Calculated properties

| compound | space group | theory | result |
|---|---|---|---|
| CsBeP | No. 187 | PET-MAD-S 1.6 (machine-learned potential) | formation energy -0.47 eV/atom |
| BaSrSi | Pnma | r2SCAN | bulk over shear modulus 1.92; longitudinal sound speed 3.23 km/s; transverse sound speed 1.79 km/s; mean sound speed 1.99 km/s; Debye temperature 179 K; minimum lattice thermal conductivity 0.35 W/(m K) |